Calculated properties

When TaTiW4Re8 intermetallic (Amm2) is calculated with r2SCAN, the unit cell volume is 431.6 Å³ and the number of atoms in the cell is 28.
When NaMn2SbTe (I4_1md) is calculated with r2SCAN, the unit cell volume is 555.2 Å³ and the number of formula units Z is 4.
We ran r2SCAN+U on inverse trirutile Cr2MoO6 and found that its unit cell volume (Z = 2) is 185.8 Å³.
When Cr4In intermetallic (I4/m) is calculated with r2SCAN, the unit cell volume is 130.4 Å³ and the number of formula units Z is 2.
When RhPd intermetallic (R-3m) is calculated with r2SCAN, the unit cell volume (hexagonal axes) is 171.7 Å³ and the number of formula units Z is 6.
We ran r2SCAN+U on the cobalt iron chromium oxide CoFeCrO4 (Imma) and found that its unit cell volume is 291.8 Å³ and its number of formula units Z is 4.
When Ta2W3C2N3 (P3m1) is calculated with HSE06, the unit cell volume (Z = 1) is 104.3 Å³ and the volume per atom is 10.43 Å³.
When Ba2SbAs3Bi2 (P1) is calculated with PET-OMat-S (machine-learned potential), the unit cell volume is 274.6 Å³ and the number of formula units Z is 1.